Computed values

Task: estimate the r²SCAN+U+rVV10 result for Ni2RhI6 (C2/m).
Answer: unit cell volume (18 atoms) 535.3 Å³ and volume per atom 29.74 Å³

Q: What does MACE-MPA-0 (machine-learned potential) give for Fe3Ni (P4/mmm)?
A: The unit cell volume is 47.05 Å³, the number of formula units Z is 1 and the volume per atom is 11.76 Å³.

Q: What does r²SCAN+U give for monoclinic Ac2 Fe1 O6 Zn1 (C2/m)?
A: The unit cell volume is 250.2 Å³ and the number of formula units Z is 2.

Task: estimate the DFT-LDA result for Ga2SnS (I-42d).
Answer: unit cell volume 381.0 Å³ and number of atoms in the cell 16

Task: estimate the r²SCAN+rVV10 result for needle-like SrHfSe3 (Pnma).
Answer: unit cell volume 509.0 Å³ and number of formula units Z 4

Task: estimate the DFT (PBEsol) result for SnO2 (I4/m).
Answer: unit cell volume (Z = 8) 365.8 Å³

Task: estimate the r2SCAN meta-GGA result for tetragonal Be1 Hg3 Te4 (I-42m).
Answer: unit cell volume (16 atoms) 506.4 Å³

Task: estimate the r²SCAN+D3(BJ) result for orthorhombic Br3 Cl1 V1 (Pmn2<sub>1</sub>).
Answer: unit cell volume (Z = 2) 326.1 Å³ and volume per atom 32.61 Å³

Q: What does r2SCAN meta-GGA give for Li8Sb2Se (Immm)?
A: The unit cell volume is 400.6 Å³, the number of atoms in the cell is 22 and the volume per atom is 18.21 Å³.

Q: What does rVV10 give for In2ZrF6 (P-3m1)?
A: The unit cell volume (Z = 1) is 158.9 Å³ and the volume per atom is 17.66 Å³.

Task: estimate the PET-OMAD-S (machine-learned potential) result for orthorhombic Rh1 V1 (Cmmm).
Answer: unit cell volume 105.0 Å³, number of formula units Z 4 and volume per atom 13.13 Å³

Task: estimate the r2SCAN meta-GGA result for monoclinic C2 Ni4 U1 (P2<sub>1</sub>/c).
Answer: unit cell volume 296.0 Å³ and number of formula units Z 4

Q: What does HSE06 hybrid DFT give for orthorhombic Be1 Cd1 Po2 (Pmn2<sub>1</sub>)?
A: The unit cell volume is 247.8 Å³ and the number of formula units Z is 2.

Q: What does HISS give for orthorhombic Ag2 Ca1 Se4 Si1 (I222)?
A: The unit cell volume is 394.2 Å³ and the number of formula units Z is 2.

Q: What does HSE06 hybrid DFT give for ZrNbIn (I4mm)?
A: The unit cell volume is 124.2 Å³ and the number of atoms in the cell is 6.

Q: What does DFT (PBEsol) give for tetragonal Au1 Ca2 Cu1 (P4/mmm)?
A: The unit cell volume is 88.28 Å³, the number of atoms in the cell is 4 and the volume per atom is 22.07 Å³.

Q: What does MACE-MPA-0 (machine-learned potential) give for cubic Ba2 Er1 O6 P1 (Fm-3m)?
A: The unit cell volume (Z = 4) is 519.8 Å³.

Task: estimate the r2SCAN meta-GGA result for monoclinic Ga1 Pd2 Pt3 (Cm).
Answer: unit cell volume (36 atoms) 537.5 Å³

Task: estimate the HSE06 hybrid DFT result for monoclinic Y<sub>2</sub>MoO<sub>6</sub>.
Answer: unit cell volume 915.8 Å³ and number of formula units Z 8

Task: estimate the DFT (PBEsol) result for trigonal barium hafnium sulfide (P3m1).
Answer: unit cell volume (Z = 1) 122.1 Å³ and volume per atom 24.43 Å³

Task: estimate the DFT-LDA result for ScVMnCo (P4mm).
Answer: unit cell volume 50.29 Å³ and number of atoms in the cell 4

Task: estimate the r2SCAN meta-GGA result for cubic ordered VW<sub>0.5</sub>Mo<sub>0.5</sub> (Fm-3m).
Answer: unit cell volume 229.6 Å³ and number of atoms in the cell 16

Task: estimate the r2SCAN meta-GGA result for cubic P3 Si1 (Im-3).
Answer: unit cell volume (32 atoms) 539.2 Å³ and volume per atom 16.85 Å³

Task: estimate the DFT (PBEsol) result for RbPI6 (C2/m).
Answer: unit cell volume (16 atoms) 682.3 Å³ and volume per atom 42.65 Å³